Computed values

## Fe2GaCrO6 (#33)
r²SCAN+U results
volume: 10.4 Å³ per atom

## UHg2 (#191), (11-20) slab, 10.1 Å film
HSE results
remark: doubtful: it includes the strain energy of another functional's geometry
surface energy: 0.85 J/m²

## Zr2Ta3Fe (#194)
r²SCAN results
wavelength (dip in reflectance): 420 nm
reflectance (dip in reflectance): 51 %

## BaMnPdAs2 (I-4m2)
r²SCAN results
resistivity times mean free path along worst axis: 152 ×10⁻¹⁶ Ω m²

## RuAl (110)/single-layer SnS junction
r²SCAN+rVV10 results
unrelaxed work of separation: 1.58 J/m²
spacing: 2.46 Å
work function of the contact: 4.80 eV
change of vacuum level on adding the sheet: -0.694 eV

## CuMnAsO6 (#163)
r²SCAN+U results
states at the Fermi level: 0.24 per eV per atom

## Na2Mn(NH2)4 (#14)
HSE results
theoretical least direct gap: 2.94 eV

## Ti2PdPtCu2In2 (#115)
r²SCAN results
bulk modulus: 154 GPa

## Co3Ni2Ag3 (#65)
PBEsol+DMFT results
largest lasting moment of a d shell in the paramagnet: 1.599 μB
largest instantaneous moment of a d shell: 1.840 μB

## Au3Ag (Pmm2)
GGA-PBEsol results
mean Fermi velocity: 10.61 10⁵ m/s

## Cs2MgU3O12 (#166)
r²SCAN results
electrons per atom (filled shells, Cs 5p): 5.9
band centre from the Fermi level (filled shells, Cs 5p): -6.69 eV
electrons per atom (filled shells, U 6d): 1.7
band centre from the Fermi level (filled shells, U 6d): -3.19 eV
electrons per atom (filled shells, U 5f): 2.5
band centre from the Fermi level (filled shells, U 5f): -1.88 eV

## Sc2ZrCu4Ge4 (#71)
r²SCAN results
mean Bader basin volume (Sc): 11.1 Å³
mean Bader basin volume (Zr): 15.4 Å³
mean Bader basin volume (Cu): 13.7 Å³
mean Bader basin volume (Ge): 20.0 Å³